Calculated properties

| compound | symmetry | method | result |
|---|---|---|---|
| PrNiTeO₆ | C2, monoclinic | r2SCAN meta-GGA | cell volume 467.6 Å³; number of formula units Z 4; volume per atom 12.99 Å³ |
| Ba₄In₂Te₅Se₃ | P1, triclinic | r2SCAN meta-GGA | volume of the unit cell (14 atoms) 507.2 Å³ |